DFT results

When the W-Hf pair (W_In–Hf_In) in bixbyite In2O3 is calculated with HSE06 hybrid DFT (remark: shallow levels aren't counted), the minimum stable charge is 3 e.

We ran HSE06 hybrid DFT on In on Ga's site next to interstitial Ga in wurtzite GaN [P63mc] (remark: the host may rearrange around In_Ga–Ga_i(-1); shallow levels aren't counted) and found that its minimum stable charge is -1 e.

When the O-Ge pair (O_i–Ge_La) in hexagonal La2O3 [P-3m1, no. 164] is calculated with HSE06 hybrid DFT (remark: some electrons of Ge_La–O_i(-5) may be the host's own; the host may rearrange around Ge_La–O_i(-5); shallow levels aren't counted), the minimum stable charge is -5 e.

We ran HSE06 hybrid DFT on the Zr-S pair (Zr_Si–S_O) in α-quartz SiO2 [P3221, no. 154] (remark: some electrons of S_O–Zr_Si(-2) may be the host's own; shallow levels aren't counted) and found that its minimum stable charge is -2 e.

When the Sc-Sc pair (Sc_Hf–Sc_Hf) in ZrHfO4 [Pc, no. 7] (ordered alloy) is calculated with HSE06 hybrid DFT (remark: shallow levels aren't counted), the minimum stable charge is -2 e.

We ran HSE06 hybrid DFT on the Mg-Mg pair (Mg_Hf–Mg_Hf) in HfO2 [Pca21, no. 29] (remark: Mg_Hf–Mg_Hf(-4) may not be converged; shallow levels aren't counted) and found that its minimum stable charge is -4 e.

When the F self-interstitial (F_i) in alpha-CaF2 is calculated with HSE06 hybrid DFT (remark: shallow levels aren't counted), the minimum stable charge is -1 e.

When the vacancy-Hf pair (v_In–Hf_In) in ZnGaInO4 [P2/m, no. 10] (ordered alloy) is calculated with HSE06 hybrid DFT (remark: Hf_In–v_In can rearrange into a lower defect; shallow levels aren't counted), the minimum stable charge is -2 e.